Calculated properties

According to r2SCAN+U, Cs₄PuF₁₀ in C2/m has a volume per atom of 23 Å^3/atom. At the r2SCAN+rVV10 level, ScIn₃S₆ in C2/m (no spin) shows a volume per atom of 23 Å^3/atom. At the r2SCAN level, YSc₂Zr₂N₅ in C2/m shows a volume per atom of 12 Å^3/atom. At the optPBE-vdW level, Y₆RuO₁₂ in R-3 shows a volume per atom of 14 Å^3/atom.